[r2SCAN meta-GGA] CdBiSb (P1, #1): conventional cell volume (Z = 2) = 187.4 Å³
[r2SCAN meta-GGA] Mn3Pd4Sn (Im-3m, #229): conventional cell volume = 251.8 Å³, number of formula units Z = 2
[r2SCAN meta-GGA] Ba2SrLaO4 (P2/m): conventional cell volume = 151.5 Å³, number of formula units Z = 1, volume per atom = 18.94 Å³
[r²SCAN+rVV10] Na2USe4 (Cmmm, #65): conventional cell volume = 405.0 Å³, number of atoms in the cell = 14
[r²SCAN+rVV10] SiOSe (I2_12_12_1, #24): conventional cell volume = 242.3 Å³, number of atoms in the cell = 12
[MACE-MPA-0 (machine-learned potential)] CuAu-ordered GaAlAs2 (P-4m2): conventional cell volume = 94.22 Å³, number of atoms in the cell = 4
[r2SCAN meta-GGA] Ca2Pd3In5 (Cmc2_1, #36): conventional cell volume = 881.2 Å³, number of formula units Z = 4, volume per atom = 22.03 Å³
[DFT (PBEsol)] Al4P2BiSb (Pmm2, #25): conventional cell volume = 200.3 Å³, number of formula units Z = 1